{"compound": "ordered Hf0.25Zr0.75C", "space_group": "#12", "method": "r2SCAN meta-GGA", "unit cell volume (16 atoms) [Å³]": 206.7}
{"compound": "YTe", "space_group": "F-43m", "method": "revPBE", "unit cell volume [Å³]": 329.2, "number of formula units Z": 4, "volume per atom [Å³]": 41.15}
{"compound": "NiCoNa2O3", "space_group": "#15", "method": "PBE+U", "unit cell volume [Å³]": 706.2, "number of atoms in the cell": 56}
{"compound": "TcThBN", "space_group": "#129", "method": "r2SCAN meta-GGA", "unit cell volume (8 atoms) [Å³]": 111.0}
{"compound": "3R-WS2", "method": "r²SCAN+rVV10", "unit cell volume (hexagonal axes, Z = 3) [Å³]": 163.0}
{"compound": "Mn4GeS8", "space_group": "F-43m", "method": "GGA-PBEsol", "unit cell volume (52 atoms) [Å³]": 803.4}
{"compound": "Zn2AgPt", "space_group": "#225", "method": "N12", "unit cell volume [Å³]": 235.5, "number of atoms in the cell": 16}
{"compound": "ordered Sn0.25Si0.25Ge0.5", "space_group": "#8", "method": "GFN1-xTB (tight binding)", "unit cell volume [Å³]": 202.8, "number of atoms in the cell": 8}